First-principles data

In1 N1 Ti2 (P63/mmc, No. 194) was studied in PBEsol+DMFT, where its long-time d-shell moment in the paramagnet (maximum over sites) equals 0.128 μ_B, its largest instantaneous d-shell moment m_inst equals 1.561 μ_B and its effective mass enhancement equals 1.204.
amorphous Zr58Pd8N34 was studied in r2SCAN (remark: a learned potential made the glass; some cells are partly ordered; not converged), where its absolute Seebeck coefficient at 300 K equals -2.0 μV/K.